First-principles data

According to DFT-r2SCAN, GaIn₅Zr₆ (Immm, orthorhombic) has a unit cell volume (Z = 2) of 513.6 Å³.

According to DFT-r2SCAN, FeMn₃ (I4/mmm, tetragonal) has a unit cell volume (16 atoms) of 213.6 Å³.

At the DFT-r2SCAN level, Sn₃AlPt₂Ca₂ (Cm, monoclinic) shows a unit cell volume (16 atoms) of 351.2 Å³.

According to DFT-PBEsol, Sn₆O (P3̄1m, trigonal) has a unit cell volume of 164.5 Å³ and a number of formula units Z of 1.

According to GFN1-xTB (tight binding), MoNbSe₄ (Pmma, orthorhombic) has a unit cell volume (Z = 2) of 226.5 Å³.

According to SevenNet-l3i5 (machine-learned potential), RuWGeSi₃ (P4mm, tetragonal) has a unit cell volume (Z = 1) of 83.27 Å³ and a volume per atom of 13.88 Å³.

At the DFT-r2SCAN level, La₆C₂NF₃ (C2/m, monoclinic) shows a unit cell volume (24 atoms) of 459.8 Å³.

At the DFT-PBEsol level, Ga₃Ir (P4₂/mnm, tetragonal) shows a unit cell volume of 280.0 Å³, a number of atoms in the cell of 16 and a volume per atom of 17.50 Å³.

According to DFT-PBEsol, AuTa₃ (P4/mmm, tetragonal) has a unit cell volume (Z = 1) of 69.70 Å³ and a volume per atom of 17.42 Å³.

At the DFT-r2SCAN level, LaScO₃ (lanthanum scandate) (P6₃/mmc, hexagonal) shows a unit cell volume of 150.8 Å³ and a number of formula units Z of 2.

According to DFT-PBEsol, TaLuN₂ (P6₃/mmc, hexagonal) has a unit cell volume (8 atoms) of 90.80 Å³.

At the DFT-r2SCAN level, Ti2NbSb (P42/mmc) shows a unit cell volume of 144.2 Å³ and a number of formula units Z of 2.